Simulation summary

crystal & symmetry & theory & formation enthalpy [eV/atom] \\
\hline
Li2MgZnSb2 & P-4m2 & PBEsol & -0.44 \\